DFT results

1. CoSbF5 (space group C2/c, no. 15): r²SCAN+U mean local plus induced spin moment per Co atom 3 Bohr magnetons
2. ZrCuRbTe3 (space group P21/m, no. 11), (001) surface plane: r²SCAN+rVV10 (remark: about 2.5 eV less on a face of like energy) semilocal electron affinity χ = E_vac − EC 4.58 eV, surface ionisation potential from a semi-local functional 4.71 eV
3. CoLuSi (space group Pnma, no. 62): r2SCAN ⟨V_Bader⟩(Lu) 13.8 Å^3, ⟨V_Bader⟩(Co) 15.2 Å^3, ⟨V_Bader⟩(Si) 18.1 Å^3
4. Y13Gd3O24 (space group P1, no. 1): HSE06 theoretical minimum direct band gap 5.54 eV
5. RhSO4F (space group P-1, no. 2), at 600 kelvin: r2SCAN κL,a 2.6 W m-1 K-1, b-axis lattice thermal conductivity 3.7 W m-1 K-1, lattice thermal conductivity along the c axis 2.9 W m-1 K-1
6. YFe2Al3 (space group Cmcm): r2SCAN EFG Vzz (Y) -8.96 ×10²¹ V/m², η of the EFG at Y 0.10, EFG Vzz (Fe) -3.52 ×10²¹ V/m², η of the EFG at Fe 0.08
7. La2PN4 (space group Pnma, no. 62): r2SCAN EFG Vzz (P) 0.72 ×10²¹ V/m², η of the EFG at P 0.40
8. 2H-AlCuO2 (space group P63/mmc, no. 194), aluminum self-interstitial (Al_i): r²SCAN with HSE06 band edges unpaired-spin count for q = +3 0.00, unpaired-spin count for q = +2 1, unpaired-spin count for q = +1 0.00, unpaired-spin count for q = 0 1, unpaired-spin count for q = -1 0.00
9. Zr2USe6 (space group P-31m, no. 162): HSE06 theoretical electronic band gap 1.72 eV
10. Bi2Ba3TeO9 (space group P-3c1, no. 165), geometry optimized with r2SCAN: G0W0 and the Bethe-Salpeter equation, for the lowest exciton, which may be dark or indirect (remark: estimated for the indirect exciton, with the direct one at 3.50 eV) theoretical Eg,opt 3.35 eV
11. Si(001)/Ta2Si interface: r2SCAN interface energy per unit area 1.51 J m⁻²
12. IrNiTa (space group P63/mmc, no. 194): r2SCAN bare intraband plasma frequency ħω_p 2.97 eV, minimum unscreened plasma energy over polarizations 2.54 eV, energy of the lowest plasmon mode 10.95 eV, opaque-surface solar absorptance α_sol 46 %, visible light transmittance of a 10 nm film 26 %, bandwidth of hyperbolic dispersion 0.00 eV
13. SrB2S4 (space group Cc, no. 9): r2SCAN effective mass of electrons 1.20 m_0
14. ZnRh3V2 (space group P4/mmm, no. 123): r2SCAN ρλ along the worst axis 18.4 ×10⁻¹⁶ Ω m²
15. C14H26CoO6 (space group P-1, no. 2): r²SCAN+rVV10 EFG Vzz (Co) 10.9 ×10²¹ V/m², η of the EFG at Co 0.99, Co NQCC (absolute value) 110 MHz, highest zero-field quadrupole resonance frequency of the Co nuclei 21.2 MHz
16. InAg4Mg3 (space group P4/mmm, no. 123): r2SCAN shear modulus 31.7 GPa, Young's modulus of elasticity 83.5 GPa, Poisson's ratio σ 0.32, density 7.00 g/cm3, inverse volume compressibility 75.2 GPa, universal elastic anisotropy index 3.2
17. ScCrO3 (space group Pnma): r²SCAN+U and HSE06 electronic part of the relative permittivity (εel) 4.85, ionic contribution to the dielectric constant 14.5, real part of the refractive index 2.20, birefringence 0.063, below-gap reflectance 0.141, high-frequency polarizability α∞ 6.69 Å³ per formula unit
18. LiZr2(PO4)3 (space group R-3c): r²SCAN shifted to the HSE06 gap refractive index perpendicular to the c axis at 589 nm 1.68, index of refraction along c at a wavelength of 589 nm 1.69
19. PtIrCa6 (space group P-31c, no. 163): r2SCAN volume-normalized absorption cross section of a small nanosphere in water (400–700 nm) 43 μm²/μm³, volume-normalized absorption cross section of a small nanosphere in water (700–1350 nm) 7.3 μm²/μm³
20. GaGeF7 (space group P-1, no. 2): r²SCAN+rVV10 density 4.50 g/cm3, formation energy with respect to competing phases 7 meV/atom, cohesive energy per atom 4.21 eV per atom
21. VTlF6 (space group R-3, no. 148): r2SCAN C13 6.15 GPa, C33 22.66 GPa, C44 6.22 GPa, polycrystalline Poisson's ratio ν (Hill average) 0.321, speed of sound (longitudinal, polycrystalline) 2.008 km s⁻¹, isotropic aggregate VS 1.031 km s⁻¹
22. HgLa5Te4 (space group I4/m, no. 87): r²SCAN+rVV10 bandwidth of hyperbolic dispersion 0.00 eV, interband ε2 averaged over 800–2500 nm 26
23. AlInMgSc (space group Pmmm, no. 47): r2SCAN shear modulus 55.6 GPa, Young's modulus of elasticity 132 GPa, Poisson's ratio σ 0.19, density 4.34 g/cm3, inverse volume compressibility 70.0 GPa, universal elastic anisotropy index 0.10
24. Co6Sc12Sb (space group Im-3, no. 204): r2SCAN magnitude of the spin contribution to the cobalt magnetic moment in the presence of SOC 0.67 Bohr magnetons, net spin magnetic moment including spin–orbit interaction 1.00 μB per formula unit